- catangasite (Ca₃Ga₃TaSi₂O₁₄), conduction electrons: r2SCAN+SOC peak τ-scaled power factor σS²/τ at room temperature under the constraint abs(S) ≥ 100 μV K⁻¹ 5.2 ×10¹⁰ W/(m K² s)
- BaTi2O5 in Pnma, electrons: r2SCAN+SOC peak τ-scaled power factor σS²/τ at room temperature 7.2 ×10¹⁰ W/(m K² s), peak τ-scaled power factor σS²/τ at 900 K 22 ×10¹⁰ W/(m K² s)
- Na4MgSi2Se6 in C2, holes: r2SCAN+SOC peak τ-scaled power factor σS²/τ at room temperature 11 ×10¹⁰ W/(m K² s), peak τ-scaled power factor σS²/τ at 600 K 17 ×10¹⁰ W/(m K² s), peak τ-scaled power factor σS²/τ at 900 K 19 ×10¹⁰ W/(m K² s)
- Y2ZnPtO6 in P21/c, holes: HSE06+SOC peak τ-scaled power factor σS²/τ at room temperature 8.5 ×10¹⁰ W/(m K² s), peak τ-scaled power factor σS²/τ at 600 K 14 ×10¹⁰ W/(m K² s), peak τ-scaled power factor σS²/τ at 900 K 15 ×10¹⁰ W/(m K² s)
- Ba2SrS3 in P-3m1, electrons: r2SCAN+SOC peak τ-scaled power factor σS²/τ at room temperature 11 ×10¹⁰ W/(m K² s), peak τ-scaled power factor σS²/τ at 600 K 29 ×10¹⁰ W/(m K² s), peak τ-scaled power factor σS²/τ at 900 K 50 ×10¹⁰ W/(m K² s)
- GeSi₃ in P-4m2, No. 115, hole carriers: HSE06+SOC peak τ-scaled power factor σS²/τ at room temperature 12 ×10¹⁰ W/(m K² s), peak τ-scaled power factor σS²/τ at 600 K 38 ×10¹⁰ W/(m K² s), peak τ-scaled power factor σS²/τ at 900 K 69 ×10¹⁰ W/(m K² s)
- CuInSeS in Cc, holes: r2SCAN+SOC (remark: The undoped crystal's own electrons and holes change the coefficient by 10 μV/K or more up to 10¹⁸ per cm³ at 300 K, up to 10¹⁹ at 600 K and up to 10²⁰ at 900 K, and the second set's often at heavier doping and lower temperature too. Those values, of which some even have their sign reversed, hang on the gap, and on giving electrons and holes the same relaxation time. r2SCAN usually makes a gap too narrow. HSE06 gives these bands a gap of 1.00 eV) peak τ-scaled power factor σS²/τ at room temperature 17 ×10¹⁰ W/(m K² s), peak τ-scaled power factor σS²/τ at 600 K 44 ×10¹⁰ W/(m K² s), peak τ-scaled power factor σS²/τ at 900 K 66 ×10¹⁰ W/(m K² s)
- Ba₃SrSn₂O₆ in P-3m1, No. 164, hole carriers: HSE06+SOC peak τ-scaled power factor σS²/τ at room temperature 3.8 ×10¹⁰ W/(m K² s), peak τ-scaled power factor σS²/τ at 600 K 9.6 ×10¹⁰ W/(m K² s), peak τ-scaled power factor σS²/τ at 900 K 15 ×10¹⁰ W/(m K² s)
- Cu₂CdSiSe₄ in I-42m, No. 121, hole carriers: r2SCAN+SOC (remark: The undoped crystal's own electrons and holes change the coefficient by 10 μV/K or more up to 10¹⁹ per cm³ at 900 K, and the second set's often at heavier doping and lower temperature too. Those values hang on the gap, and on giving electrons and holes the same relaxation time. r2SCAN usually makes a gap too narrow. HSE06 gives these bands a gap of 1.45 eV) peak τ-scaled power factor σS²/τ at room temperature under the constraint abs(S) ≥ 100 μV K⁻¹ 17 ×10¹⁰ W/(m K² s)
- Zn₂TiF₈ in C2/m, No. 12, hole carriers: HSE06+SOC peak τ-scaled power factor σS²/τ at room temperature 24 ×10¹⁰ W/(m K² s), peak τ-scaled power factor σS²/τ at 600 K 40 ×10¹⁰ W/(m K² s), peak τ-scaled power factor σS²/τ at 900 K 47 ×10¹⁰ W/(m K² s)
- mixed-valence perovskite CsAuCl₃, hole carriers: HSE06+SOC peak τ-scaled power factor σS²/τ at room temperature 15 ×10¹⁰ W/(m K² s), peak τ-scaled power factor σS²/τ at 600 K 38 ×10¹⁰ W/(m K² s), peak τ-scaled power factor σS²/τ at 900 K 58 ×10¹⁰ W/(m K² s)
- BaSr₂O₃ in P-3m1, No. 164, conduction electrons: r2SCAN+SOC peak τ-scaled power factor σS²/τ at room temperature 11 ×10¹⁰ W/(m K² s), peak τ-scaled power factor σS²/τ at 600 K 30 ×10¹⁰ W/(m K² s), peak τ-scaled power factor σS²/τ at 900 K 51 ×10¹⁰ W/(m K² s)
- Ba3(PSe4)(PO4) in P-1, holes: HSE06+SOC peak τ-scaled power factor σS²/τ at room temperature 4.6 ×10¹⁰ W/(m K² s), peak τ-scaled power factor σS²/τ at 600 K 8.3 ×10¹⁰ W/(m K² s), peak τ-scaled power factor σS²/τ at 900 K 11 ×10¹⁰ W/(m K² s)
- AgBi₂S₃Cl in P2₁/m, No. 11, conduction electrons: HSE06+SOC peak τ-scaled power factor σS²/τ at room temperature 4.9 ×10¹⁰ W/(m K² s), peak τ-scaled power factor σS²/τ at 600 K 13 ×10¹⁰ W/(m K² s), peak τ-scaled power factor σS²/τ at 900 K 20 ×10¹⁰ W/(m K² s)
- AgGe2As3 in Cc, electrons: HSE06+SOC peak τ-scaled power factor σS²/τ at 900 K under the constraint abs(S) ≥ 100 μV K⁻¹ 30 ×10¹⁰ W/(m K² s)
- ScGaO₃ in C2/c, No. 15, hole carriers: HSE06+SOC peak τ-scaled power factor σS²/τ at room temperature 11 ×10¹⁰ W/(m K² s), peak τ-scaled power factor σS²/τ at 600 K 21 ×10¹⁰ W/(m K² s), peak τ-scaled power factor σS²/τ at 900 K 23 ×10¹⁰ W/(m K² s)
- As₂TeSe₂ in R3m, No. 160, conduction electrons: HSE06+SOC peak τ-scaled power factor σS²/τ at room temperature under the constraint abs(S) ≥ 100 μV K⁻¹ 9.4 ×10¹⁰ W/(m K² s)
- AgCu₂PS₄ in I-42m, No. 121, conduction electrons: r2SCAN+SOC peak τ-scaled power factor σS²/τ at room temperature 8.8 ×10¹⁰ W/(m K² s), peak τ-scaled power factor σS²/τ at 600 K 26 ×10¹⁰ W/(m K² s), peak τ-scaled power factor σS²/τ at 900 K 43 ×10¹⁰ W/(m K² s)
- CuTe2Br in P21/c, electrons: r2SCAN+SOC (remark: The undoped crystal's own electrons and holes change the coefficient by 10 μV/K or more up to 10¹⁸ per cm³ at 600 K and up to 10¹⁹ at 900 K, and the second set's often at heavier doping and lower temperature too. Those values hang on the gap, and on giving electrons and holes the same relaxation time. r2SCAN usually makes a gap too narrow. HSE06 gives these bands a gap of 1.25 eV) peak τ-scaled power factor σS²/τ at room temperature under the constraint abs(S) ≥ 100 μV K⁻¹ 7.0 ×10¹⁰ W/(m K² s)
- MnAlSi in Pnma, No. 62, conduction electrons: r2SCAN+SOC (remark: The undoped crystal's own electrons and holes change the coefficient by 10 μV/K or more up to 10¹⁸ per cm³ at 600 K and up to 10¹⁹ at 900 K, and the second set's often at heavier doping and lower temperature too. Those values hang on the gap, and on giving electrons and holes the same relaxation time) peak τ-scaled power factor σS²/τ at room temperature 32 ×10¹⁰ W/(m K² s), peak τ-scaled power factor σS²/τ at 600 K 68 ×10¹⁰ W/(m K² s), peak τ-scaled power factor σS²/τ at 900 K 86 ×10¹⁰ W/(m K² s)
- tetragonal AgO, conduction electrons: HSE06+SOC peak τ-scaled power factor σS²/τ at room temperature 17 ×10¹⁰ W/(m K² s), peak τ-scaled power factor σS²/τ at 600 K 36 ×10¹⁰ W/(m K² s), peak τ-scaled power factor σS²/τ at 900 K 49 ×10¹⁰ W/(m K² s)
- cubic TiP₂O₇ in Pa-3, No. 205, conduction electrons: HSE06+SOC peak τ-scaled power factor σS²/τ at room temperature 12 ×10¹⁰ W/(m K² s), peak τ-scaled power factor σS²/τ at 600 K 18 ×10¹⁰ W/(m K² s), peak τ-scaled power factor σS²/τ at 900 K 18 ×10¹⁰ W/(m K² s)
- Ba₃Bi₂TeO₉ in P-3c1, No. 165, conduction electrons: HSE06+SOC peak τ-scaled power factor σS²/τ at room temperature 2.9 ×10¹⁰ W/(m K² s), peak τ-scaled power factor σS²/τ at 600 K 7.1 ×10¹⁰ W/(m K² s), peak τ-scaled power factor σS²/τ at 900 K 12 ×10¹⁰ W/(m K² s)
- beta-PbO2 in P42/mnm, holes: r2SCAN+SOC (remark: The undoped crystal's own electrons and holes change the coefficient by 10 μV/K or more up to 10²⁰ per cm³ at 300 K, up to 10²¹ at 600 K and up to 10²¹ at 900 K, and the second set's often at heavier doping and lower temperature too. Those values, of which some even have their sign reversed, hang on the overlap, and on giving electrons and holes the same relaxation time. r2SCAN can close a real gap. HSE06 gives these bands a gap of 0.07 eV) peak τ-scaled power factor σS²/τ at room temperature 13 ×10¹⁰ W/(m K² s), peak τ-scaled power factor σS²/τ at 600 K 32 ×10¹⁰ W/(m K² s), peak τ-scaled power factor σS²/τ at 900 K 27 ×10¹⁰ W/(m K² s)